When SrMnCl4 [I41/a] is calculated with r2SCAN+U+rVV10, the net magnetic moment per formula unit is 0.00 μB.

When Cu$_3$O$_5$Zn$_2$ [No. 166] is calculated with DFT-PBE, the total spin moment is 0.14 μB per formula unit.

We ran hybrid DFT (HSE06) on iron tribromide [No. 148] (remark: other calculations of this phase find no net moment) and found that its magnetic moment is 5.0 μB/formula unit.

When Al$_2$MgMo$_3$O$_{11}$Pb [No. 186] is calculated with DFT (r2SCAN), the net magnetic moment per formula unit is 0.00 μB.

We ran DFT (r2SCAN) on Mn6ZnBi6 [P-62m] and found that its net moment per formula unit is 24.22 μB.

When Hf$_2$Se$_8$SnV [No. 156] is calculated with hybrid DFT (HSE06) (remark: another spin order may be lower), the total magnetic moment per formula unit is 1.00 μB.

When Br$_9$CaCs$_3$Sn$_2$ [No. 165] is calculated with r2SCAN+rVV10, the net moment is 0.00 μB per formula unit.

When Cd$_{16}$Hg$_8$Mg$_8$OSe$_{31}$ [No. 8] is calculated with HSEsol, the total magnetic moment is 0.00 μB per formula unit.